When MoFeBiSbO7 in #9 is calculated with r²SCAN+rVV10, the cell volume V is 580.4 Å³ and the number of atoms in the cell is 44.
We ran DFT (r2SCAN) on RuNb in #187 and found that its cell volume V (Z = 1) is 31.31 Å³ and its volume per atom is 15.66 Å³.
We ran DFT (r2SCAN) on GaIn3As2Sb2 in #156 and found that its cell volume V is 243.1 Å³ and its number of formula units Z is 1.
We ran DFT (r2SCAN) on SrBeC2N4 in #140 and found that its cell volume V is 393.9 Å³ and its number of formula units Z is 4.
We ran r²SCAN+rVV10 on TiRu2Sb in #139 and found that its cell volume V (8 atoms) is 122.6 Å³.
We ran DFT-PBE on In2Tl2Ni4Nd in #194 and found that its cell volume V (Z = 2) is 341.8 Å³.
We ran r²SCAN+rVV10 on Be7MgS5Se3 in #156 and found that its cell volume V is 261.4 Å³ and its number of atoms in the cell is 16.
When Sn5SSe2Te2 in #160 is calculated with MACE-MPA-0 (machine-learned potential), the cell volume V (hexagonal axes) is 871.9 Å³ and the number of formula units Z is 3.